tetragonal La2CoN2 (space group I4/mmm) / r2SCAN meta-GGA / cell volume V (10 atoms): 172.3 Å³
6H-ZnS / DFT (PBEsol) / cell volume V (12 atoms): 230.6 Å³
cubic HfGe (space group Fm-3m) / DFT (PBE) / cell volume V (8 atoms): 161.4 Å³ / volume per atom: 20.18 Å³
tetragonal DyIrSi3 (space group I4mm) / DFT (PBEsol) / cell volume V: 167.7 Å³ / number of formula units Z: 2 / volume per atom: 16.77 Å³
WAl4 (space group I4/m) / r2SCAN meta-GGA / cell volume V (Z = 2): 151.0 Å³
tetragonal Ca4Ga3 (space group P4/nmm) / r2SCAN meta-GGA / cell volume V: 389.1 Å³ / number of formula units Z: 2 / volume per atom: 27.79 Å³
CoRu3Pd4Si4 (space group I-42m) / HSE06 hybrid DFT (remark: doubtful) / cell volume V: 339.0 Å³ / number of atoms in the cell: 24
monoclinic Y6Ir2O (space group P21/c) / r2SCAN meta-GGA / cell volume V: 424.3 Å³ / number of atoms in the cell: 18 / volume per atom: 23.57 Å³
monoclinic Y4Sc2InBN8 (space group Pm) / PET-OMat-S (machine-learned potential) / cell volume V (Z = 1): 226.3 Å³
hexagonal CoPt3 (space group P63/mmc) / DFT (PBE) / cell volume V (Z = 2): 117.8 Å³
tetragonal HfSiO4 (space group I-4m2) / r2SCAN meta-GGA / cell volume V (12 atoms): 134.9 Å³
tetragonal Cd3S2Se (space group I4/mmm) / DFT-LDA / cell volume V: 243.8 Å³ / number of formula units Z: 2
orthorhombic Sn2GeSiO8 (space group Imm2) / MACE-MPA-0+D3(BJ) (machine-learned potential) / cell volume V: 253.0 Å³ / number of formula units Z: 2
cubic AlPd2Cu (space group Fm-3m) / r2SCAN+rVV10 / cell volume V: 215.0 Å³ / number of formula units Z: 4
Fe5GaAl2 (space group I4/mmm) / r2SCAN meta-GGA / cell volume V (16 atoms): 199.7 Å³
triclinic Co3Fe4(PO4)6 (space group P-1) / r2SCAN+U / cell volume V: 409.6 Å³ / number of atoms in the cell: 37
orthorhombic VAlB4 (space group Immm) / r2SCAN meta-GGA / cell volume V (12 atoms): 97.68 Å³
SiSn (space group Pnnm) / r2SCAN meta-GGA / cell volume V: 216.3 Å³ / number of atoms in the cell: 8
orthorhombic NiCoSn8 (space group C222) / DFT (PBEsol) / cell volume V: 438.3 Å³ / number of atoms in the cell: 20
tetragonal MnNi4B2Si (space group I4/mcm) / DFT (PBE) / cell volume V (32 atoms): 312.3 Å³
Mg2HgZnS4 (space group I-42m) / PET-OMat-S+D3(BJ) (machine-learned potential) / cell volume V (16 atoms): 357.1 Å³ / volume per atom: 22.32 Å³
monoclinic Ba4TeI4 (space group C2/m) / r2SCAN meta-GGA / cell volume V: 843.0 Å³ / number of formula units Z: 2
trigonal Pd2CuAl3 (space group P-3m1) / rSCAN / cell volume V: 82.84 Å³ / number of atoms in the cell: 6
Tl2IBr (space group P4/mmm) / DFT (PBEsol) / cell volume V (4 atoms): 153.1 Å³
tetragonal LaMgZn2 (space group P4/mmm) / r2SCAN meta-GGA / cell volume V: 86.24 Å³ / number of formula units Z: 1 / volume per atom: 21.56 Å³
lakargiite (CaZrO3) / HSE06 hybrid DFT / cell volume V (20 atoms): 257.8 Å³
monoclinic In3GaAl4 (space group Pm) / DFT (PBEsol) / cell volume V: 161.1 Å³ / number of formula units Z: 1
trigonal SrMn2As2 (space group P-3m1) / vdW-DF2 / cell volume V: 121.9 Å³ / number of atoms in the cell: 5
monoclinic KAgPS3 (space group C2/m) / r2SCAN+rVV10 / cell volume V (24 atoms): 565.2 Å³
zinc-blende BN / DFT (PBE) / cell volume V (8 atoms): 47.60 Å³
C15 NbCr2 / PET-OMat-S (machine-learned potential) / cell volume V (24 atoms): 336.0 Å³ / volume per atom: 14.00 Å³
monoclinic HfZr2MoN4 (space group Cm) / optB88-vdW / cell volume V: 190.4 Å³ / number of formula units Z: 2